Computed values

[r2SCAN meta-GGA] palmierite-type Sr3V2O8: lowest optical phonon at the zone centre (negative if imaginary) = -68.66 cm⁻¹, mean electronic relative permittivity = 3.590, long-wavelength refractive index (mean over directions) = 1.895, birefringence (extraordinary less ordinary index) = 0.012
[GGA-PBEsol] Ti2PtCuAl2 [P-6m2] (remark: without LO-TO splitting): highest zone-center phonon frequency = 361 cm-1
[HSE06 hybrid DFT] Y3MoO6 [R-3]: sizes of the largest moments within atomic spheres (Mo) = 1.79 μB
[r2SCAN meta-GGA] Ba2PbIrO6 [C2/m]: Neel temperature = 61 K, mean field temperature = 90 K, Curie Weiss temperature = -164 K, magnon bandwidth = 23 meV, fastest magnon speed = 15 km/s, slowest magnon speed = 6.5 km/s
[r2SCAN+rVV10] IrCl4F6 [P21/c]: magnetisation = 0.18 T, spin polarisation at Fermi level = -94 %
[r2SCAN and r2SCAN+rVV10] AgC2N3 [P3_121]: electronic permittivity = 3.84, ionic permittivity = 3.90, refractive index = 1.96, birefringence = 0.641, reflectance below the gap = 0.105, electronic polarisability = 9.30 Å³ per formula unit
[r2SCAN+rVV10 with HSE06 band edges] Ge3SeS2 [P2_1/m], vacancy on the S sublattice, site 2e at 0.73 0.25 0.95, in the growth that favours it most (remark: further charges may be stable): formation energy with Fermi level at valence band top (charge +2) = 0.96 eV, formation energy with Fermi level at valence band top (charge +1) = 1.47 eV, formation energy with Fermi level at valence band top (charge 0) = 1.56 eV, formation energy with Fermi level at valence band top (charge -1) = 2.05 eV, formation energy with Fermi level at valence band top (charge -2) = 2.62 eV
[r2SCAN+rVV10] Na2SnBr6 [P-31m]: distance to the next valence band = 0.03 eV
[r2SCAN+U + spin-orbit coupling] InTiF5 [Immm]: undoped carriers of each sign (900 K) = 2.1e+16 per cm³
[r2SCAN meta-GGA] V4Ru5Pd [P4/mmm]: interband ε2 (3 eV) = 34, interband ε2 (5 eV) = 11
[r2SCAN meta-GGA] Cu3Au-type VIr3, neutral vacancy on the Ir sublattice, Ir-rich: formation energy = 3.07 eV
[r2SCAN meta-GGA] ScHfCoRu [F-43m]: plasma frequency = 4.15 eV, rms Fermi velocity = 6.00 ×10⁵ m/s, resistivity times mean free path = 17.7 ×10⁻¹⁶ Ω m²